First-principles data

[r2SCAN+rVV10] K2CaRuH6 [Fm-3m], (111) surface, another cut (remark: may be polar): E_surf = 1.18 J m-2
[DFT-PBE] Ni3SrO4 [Pm-3n, No. 223]: volumetric mass density = 6.24 g/cc, atomization energy per atom = 4.78 eV/atom, density of states at the Fermi level = 0.22 per eV per atom
[HSE03] zinc-blende AlAs [F-43m, No. 216], +0.75% biaxial strain in the (110) plane: calculated energy gap = 1.89 eV [experiment: unstrained AlAs (cubic, F-43m): band gap = 2.16 eV (indirect)]
[DFT (r2SCAN)] LaRh2Zn [Cmcm]: volumetric mass density = 9.26 g/cc, atomization energy per atom = 4.57 eV/atom, density of states at the Fermi level = 0.66 per eV per atom